formula & symmetry & method & remark & onset of direct absorption at 1 per μm [eV] & calculated onset above band gap [eV] & onset of direct absorption at 10 per μm [eV] & direct absorption at 589 nm [per μm] & efficiency of an ideal solar cell 0.5 μm thick by direct absorption [%] \\
\hline
BaAl$_2$S$_4$ & P4/nbm, tetragonal & r²SCAN+rVV10 shifted to the HSE06 gap & - & 5.18 & 0.26 & 5.83 & 0.00 & 0.0 \\
K3Bi2V3O12 & C2/c & r²SCAN shifted to the HSE06 gap + SOC & - & 3.93 & 0.02 & 4.19 & 0.00 & 0.1 \\
TmCuB$_5$O$_{10}$ & Ibam, orthorhombic & r²SCAN shifted to the HSE06 gap & 4f levels left out & 5.60 & 1.20 & 5.93 & 0.00 & 0.0 \\
NaB$_3$SeO$_7$ & P2$_1$/c, monoclinic & r²SCAN shifted to the HSE06 gap & - & 6.14 & 0.04 & 6.38 & 0.00 & 0.0 \\
Na$_2$MnGe$_2$S$_6$ & Cc, monoclinic & r²SCAN shifted to the HSE06 gap & - & 3.28 & 0.08 & 4.29 & 0.00 & 2.2 \\
LiAcOS & P4/nmm & r²SCAN shifted to the HSE06 gap & - & 4.82 & 0.63 & 5.19 & 0.00 & 0.0 \\
CaGa4Se7 & Pmn21 & r²SCAN+rVV10 shifted to the HSE06 gap & - & 3.04 & 0.18 & 3.48 & 0.00 & 4.6 \\
RbTiP2O7 & P21/c & r²SCAN+U shifted to the HSE06 gap & - & 4.99 & 1.88 & 6.08 & 0.00 & 0.8 \\
RbKGa$_2$F$_8$ & I$\bar{4}$, tetragonal & r²SCAN shifted to the HSE06 gap & - & 8.22 & 0.01 & 8.59 & 0.00 & 0.0 \\
C$_{20}$H$_{22}$Ag$_2$F$_{12}$O$_4$S$_4$ & P$\bar{1}$, triclinic & r²SCAN+rVV10 shifted to the HSE06 gap & - & 3.74 & 0.01 & 3.79 & 0.00 & 0.4 \\
C$_{22}$H$_{28}$Cl$_6$O$_2$Sn$_2$ & P$\bar{1}$, triclinic & r²SCAN+rVV10 shifted to the HSE06 gap & - & 3.67 & 0.05 & 3.87 & 0.00 & 0.6 \\
AlZnCe$_{3}$S$_{7}$ & #173 & r²SCAN shifted to the HSE06 gap & - & 3.40 & 0.27 & 5.11 & 0.00 & 1.2 \\
KBaYSi2O7 & P21/c & r²SCAN shifted to the HSE06 gap & - & 7.22 & 0.73 & 7.65 & 0.00 & 0.0 \\
BaSr$_2$V$_2$O$_8$ & R$\bar{3}$m, rhombohedral & r²SCAN shifted to the HSE06 gap & - & 5.47 & 0.15 & 5.51 & 0.00 & 0.0 \\
CuMg$_4$O$_5$ & C2/m, monoclinic & r²SCAN shifted to the HSE06 gap & - & 3.68 & 0.05 & 3.70 & 0.00 & 0.5 \\
MgBe$_2$F$_6$ & C2/c, monoclinic & r²SCAN shifted to the HSE06 gap & - & 10.59 & 0.26 & 11.18 & 0.00 & 0.0 \\
Cs$_2$Ca$_2$InCl$_7$ & I4/mmm, tetragonal & r²SCAN+rVV10 shifted to the HSE06 gap & - & 5.37 & 0.09 & 5.51 & 0.00 & 0.0 \\
BiScO$_3$ & R3m, rhombohedral & r²SCAN shifted to the HSE06 gap & - & 4.65 & 0.35 & 4.82 & 0.00 & 0.0 \\
SrLaAuO$_3$ & Cmcm, orthorhombic & r²SCAN shifted to the HSE06 gap & - & 3.61 & 0.25 & 4.51 & 0.00 & 0.8 \\
Al$_3$Pu(BO$_3$)$_4$ & C2, monoclinic & r²SCAN shifted to the HSE06 gap & - & 3.75 & 0.07 & 6.78 & 0.00 & 0.3 \\
HgC$_4$N$_3$H$_5$Cl$_2$ & P2$_1$/m, monoclinic & r²SCAN+rVV10 shifted to the HSE06 gap & - & 4.21 & 0.48 & 4.44 & 0.00 & 0.0 \\
CsCaH2F & P4/mmm & r²SCAN shifted to the HSE06 gap & - & 4.24 & 0.04 & 5.62 & 0.00 & 0.0 \\
Rb$_2$AgAsS$_4$ & Fddd, orthorhombic & r²SCAN+rVV10 shifted to the HSE06 gap & - & 3.03 & 0.32 & 4.19 & 0.00 & 3.8 \\
ZnTiSiO$_5$ & Cc, monoclinic & r²SCAN shifted to the HSE06 gap & - & 5.02 & 0.22 & 5.15 & 0.00 & 0.0 \\
BaSr$_2$F$_6$ & I4/mmm, tetragonal & r²SCAN shifted to the HSE06 gap & - & 8.83 & 0.17 & 9.83 & 0.00 & 0.0 \\
C$_{24}$H$_{16}$N$_8$O$_{12}$ & P$\bar{1}$, triclinic & r²SCAN+rVV10 shifted to the HSE06 gap & - & 3.17 & 0.13 & 4.16 & 0.00 & 1.8 \\
CsMnIn$_2$Br$_5$ & I4/mcm, tetragonal & r²SCAN+U+rVV10 shifted to the HSE06 gap & - & 3.17 & 0.05 & 3.77 & 0.00 & 2.9 \\
KScCl$_2$F$_2$ & P4/mmm, tetragonal & r²SCAN shifted to the HSE06 gap & - & 6.14 & 0.04 & 6.19 & 0.00 & 0.0 \\
C$_5$H$_8$CuO$_5$ & P2$_1$/c, monoclinic & r²SCAN+rVV10 shifted to the HSE06 gap & - & 4.36 & 0.10 & 4.41 & 0.00 & 0.0 \\
B-type Tb$_2$Si$_2$O$_7$ & - & r²SCAN shifted to the HSE06 gap & 4f levels left out & 6.93 & 0.47 & 7.64 & 0.00 & 0.0 \\
AgAlP2S6 & C2 & r²SCAN+rVV10 shifted to the HSE06 gap & - & 3.33 & 0.52 & 3.52 & 0.00 & 1.8 \\
MgNiP$_2$O$_7$ & C2, monoclinic & r²SCAN+U shifted to the HSE06 gap & - & 5.71 & 0.03 & 6.32 & 0.00 & 0.0 \\